r²SCAN predicts that Al2 Be18 C11 Si1 [P3m1, No. 156] has a conventional cell volume of 241.3 Å³, a number of formula units Z of 1 and a volume per atom of 7.540 Å³.